{"compound": "Sc2AgS", "space_group": "Cmcm", "method": "r2SCAN", "N(EF) [per eV per atom]": 0.51}
{"compound": "NaCl-type PuAs", "method": "LDA", "formation energy per atom [eV atom⁻¹]": -1.1}
{"compound": "CaCd3Se4", "space_group": "P-43m", "method": "r2SCAN+rVV10", "bulk modulus [GPa]": 48}
{"compound": "ordered Ga0.2Al0.8N", "space_group": "I-4", "method": "r2SCAN", "remark": "without LO-TO splitting", "top zone-centre optical mode [cm-1]": 736}
{"compound": "Fe5SiB2", "space_group": "I4/mcm", "system": "at 300 K", "method": "r2SCAN", "remark": "metallic, and in good metals electrons carry most of the heat; the lattice part leaves out scattering by electrons, so may be too high", "electronic thermal conductivity at 300 K from the Wiedemann–Franz law (PBEsol) [W/m-K]": 11, "lattice thermal conductivity (κl) along [100] [W/m-K]": 16, "κph ∥ b [W/m-K]": 16, "c-axis phonon thermal conductivity kph [W/m-K]": 16}
{"compound": "non-crystalline Si0.71Al0.29O1.067N0.525", "method": "r2SCAN", "remark": "a learned potential made the glass", "static dielectric constant ε0": 6.461}
{"compound": "AgInGeTe4", "space_group": "I-4", "system": "T/K = 300", "method": "r2SCAN+rVV10", "wavenumber below which vibrational modes carry 50% of the heat current [cm-1]": 26, "wavenumber below which vibrational modes carry 90% of the heat current [cm-1]": 47}
{"compound": "cubic BaSnO3", "space_group": "Pm-3m", "system": "Al_Sn defect, growth conditions most conducive to defect formation", "method": "r2SCAN with HSE06 band edges", "energy of formation for net charge +2 with the electron chemical potential at the VBM [eV]": 0.63, "energy of formation for net charge 0 with the electron chemical potential at the VBM [eV]": 1.77, "energy of formation for net charge -1 with the electron chemical potential at the VBM [eV]": 2.80}